Simulation summary

Within PBEsol, FeCoAl2 (Fm-3m) is found to have a cell volume of 181.4 Å³ and a number of formula units Z of 4.
Hg2Zn3S3Te2 (R3m) was studied in LDA, where its cell volume V (hexagonal axes, 30 atoms) equals 729.7 Å³ and its volume per atom equals 24.32 Å³.
Within r2SCAN, ScGa$_4$AlP$_6$ (#156) is found to have a unit cell volume (Z = 1) of 254.4 Å³ and a volume per atom of 21.20 Å³.
zinc-blende TaC was studied in SevenNet-l3i5 (machine-learned potential), where its volume of the unit cell (8 atoms) equals 113.1 Å³.
MnIrSi$_2$ (#225) was studied in r2SCAN, where its cell volume V equals 188.8 Å³, its number of formula units Z equals 4 and its volume per atom equals 11.80 Å³.
Zr$_2$Nb$_4$In (#65) was studied in r²SCAN+rVV10, where its unit cell volume (Z = 4) equals 550.2 Å³.
Within PBE, Ho4GeO4 (Cmmm) is found to have a unit cell volume (Z = 2) of 364.5 Å³.
Within PBEsol, AgHfZn4 (P6/mmm) is found to have a volume of the conventional unit cell of 93.32 Å³, a number of atoms in the cell of 6 and a volume per atom of 15.55 Å³.
LiHClBr (#8) was studied in PBEsol, where its cell volume equals 176.4 Å³, its number of atoms in the cell equals 8 and its volume per atom equals 22.05 Å³.
Within r2SCAN, MgAg2Au (I4/mmm) is found to have a cell volume V of 138.8 Å³ and a number of atoms in the cell of 8.
Within r2SCAN, Hf4NiSb (P4/mcc) is found to have a cell volume (Z = 2) of 241.0 Å³.
Within PET-OMat-S (machine-learned potential), GaSbS$_2$ (#13) is found to have a unit cell volume (8 atoms) of 179.5 Å³.
Cd$_3$Mg$_3$TeS$_3$Se$_2$ (#8) was studied in r2SCAN, where its unit cell volume equals 642.7 Å³, its number of formula units Z equals 2 and its volume per atom equals 26.78 Å³.
Ba3Pt2Sb3 (Cmcm) was studied in r²SCAN+rVV10, where its unit-cell volume (32 atoms) equals 997.8 Å³ and its volume per atom equals 31.18 Å³.
Within SG4, MgTaIr$_2$ (#225) is found to have a conventional cell volume (16 atoms) of 245.1 Å³ and a volume per atom of 15.32 Å³.
La2PbSnSe6 (I4/m) was studied in PBE, where its volume of the unit cell (Z = 2) equals 597.8 Å³.